Crystal, Symmetry, Functional, Remark, Result
MgSn4Se5, I4/m, DFT (PBEsol), -, volume of the unit cell 510.0 Å³; number of formula units Z 2; volume per atom 25.50 Å³
Ag5Te2Se2, C2/m, r2SCAN+rVV10, -, volume of the unit cell 430.9 Å³; number of atoms in the cell 18
W2GeC, P6_3/mmc, HSE03, -, volume of the unit cell 105.6 Å³; number of atoms in the cell 8
KBa4P3O, I4/mcm, r2SCAN+D3(BJ)-ATM, -, volume of the unit cell 1048 Å³; number of formula units Z 4; volume per atom 29.12 Å³
Mg3RhGa2, Immm, HSE06 hybrid DFT, doubtful: it relaxed to a cell whose proportions differ from the given one's by over 8%, volume of the unit cell 216.3 Å³; number of atoms in the cell 12
InAs, P4_2/mnm, DFT (PBEsol), -, volume of the unit cell 238.8 Å³; number of atoms in the cell 8; volume per atom 29.84 Å³
Ba2RhCu2, R-3m, r2SCAN+SOC, -, "volume of the unit cell (hexagonal axes, 15 atoms) 462.3 Å³"
Ge2TeSe, P21/m, r2SCAN meta-GGA, -, volume of the unit cell (8 atoms) 209.8 Å³